In the lab, Al3O3N (cubic, Fd-3m) shows a density of 3.78 g/cm³ (calculated from lattice parameter). r2SCAN+rVV10 predicts that Al3O3N [Pm-3m, No. 221] has a theoretical density of 4.06 g/cm³ and an atomisation energy per atom of 6.15 eV/atom.
As measured, LaCuSe2 (P21/c) has a density of 6.65 g/cm³ (monoclinic, X-ray). r2SCAN meta-GGA predicts that LaCuSe2 [P2_1/c, No. 14] has a theoretical density of 6.42 g/cm³, an energy relative to the most stable decomposition products of -17 meV/atom and an atomisation energy per atom of 4.77 eV/atom.
r2SCAN meta-GGA gives ThMnAl2 [Cmcm, No. 63] a theoretical density of 6.64 g/cm³, an energy relative to the most stable decomposition products of 46 meV/atom, an atomisation energy per atom of 4.45 eV/atom and an electronic DOS g(E_F) of 0.27 per eV per atom.
GGA-PBE predicts that NiHfTaO6 [P4_2nm, No. 102] has a theoretical density of 8.19 g/cm³, an energy relative to the most stable decomposition products of 102 meV/atom and an atomisation energy per atom of 6.60 eV/atom.
r2SCAN+U predicts that KCo2F6 [F-43m, No. 216] has a theoretical density of 3.67 g/cm³ and an energy relative to the most stable decomposition products of 35 meV/atom.
r2SCAN meta-GGA gives CoNi2Be2Si2 [R-3m, No. 166] a theoretical density of 5.73 g/cm³, an energy relative to the most stable decomposition products of 12 meV/atom, an atomisation energy per atom of 4.88 eV/atom and an electronic DOS g(E_F) of 0.18 per eV per atom.
r2SCAN+D4 predicts that Sc2(CN2)3 [C2/m, No. 12] has a theoretical density of 2.38 g/cm³ and an energy relative to the most stable decomposition products of 8 meV/atom.
r2SCAN+rVV10 predicts that BaHgTe2 [Pmc21] has a theoretical density of 6.58 g/cm³, an energy relative to the most stable decomposition products of -4 meV/atom and an atomisation energy per atom of 3.14 eV/atom.